First-principles data

Q: What does r2SCAN+rVV10 give for K3SrCe2S6 (C2/m)?
A: The stiffness coefficient c11 is 84.3 GPa, the stiffness coefficient c12 is 25.7 GPa, the stiffness coefficient c13 is 24.5 GPa, the stiffness coefficient c22 is 84.3 GPa, the stiffness coefficient c23 is 24.6 GPa and the stiffness coefficient c33 is 61.2 GPa.

Task: estimate the DFT-r2SCAN result for CsSmP4O12 (P21/c).
Answer: stiffness coefficient c11 93.0 GPa, stiffness coefficient c12 36.7 GPa, stiffness coefficient c13 33.6 GPa, stiffness coefficient c22 110 GPa, stiffness coefficient c23 48.3 GPa and stiffness coefficient c33 123 GPa

Q: What does DFT-r2SCAN give for Ba2Sn5Ge (I4mm)?
A: The stiffness coefficient c11 is 62.3 GPa, the stiffness coefficient c12 is 29.9 GPa, the stiffness coefficient c13 is 18.4 GPa, the stiffness coefficient c33 is 50.5 GPa, the stiffness coefficient c44 is 15.0 GPa and the stiffness coefficient c66 is 8.2 GPa.

Q: What does r2SCAN+rVV10 give for VN3S2Cl2 (P-1)?
A: The stiffness coefficient c24 is 2.5 GPa, the stiffness coefficient c25 is -0.4 GPa, the stiffness coefficient c26 is 2.4 GPa, the stiffness coefficient c34 is -3.8 GPa, the stiffness coefficient c35 is 3.3 GPa and the stiffness coefficient c36 is -3.4 GPa.

Q: What does r2SCAN+rVV10 give for YBr3 (R-3)?
A: The stiffness coefficient c15 is -1.1 GPa.

Task: estimate the r2SCAN+U result for V2OF5 (P1).
Answer: stiffness coefficient c24 -0.6 GPa, stiffness coefficient c25 -0.3 GPa, stiffness coefficient c26 -13.1 GPa, stiffness coefficient c34 1.5 GPa, stiffness coefficient c35 -1.5 GPa and stiffness coefficient c36 -12.7 GPa

Q: What does DFT-r2SCAN give for Sc2HfCo2 (C2/c)?
A: The stiffness coefficient c46 is -7.9 GPa.

Task: estimate the DFT-r2SCAN result for pyrochlore lead metastannate.
Answer: stiffness coefficient c11 207 GPa, stiffness coefficient c12 102 GPa and stiffness coefficient c44 62.3 GPa